DFT results

r2SCAN gives rhombohedral ThLaN2 [#166] an absorptive part of the interband relative permittivity at 0.5 eV of 5.8, an absorptive part of the interband relative permittivity at 0.75 eV of 6.7, an absorptive part of the interband relative permittivity at 1 eV of 4.7, an absorptive part of the interband relative permittivity at 1.25 eV of 2.4, an absorptive part of the interband relative permittivity at 1.5 eV of 1.3 and an absorptive part of the interband relative permittivity at 2 eV of 0.45.

r2SCAN+rVV10 predicts that glassy Si0.51La0.34B0.15O1.75 (remark: a learned potential made the glass) has a dens. of 4.00 g/cm3.